DFT results

intermetallic SrNiSn<sub>3</sub> in #107
functional: DFT (r2SCAN)
volume of the unit cell (Z = 2): 245.9 Å³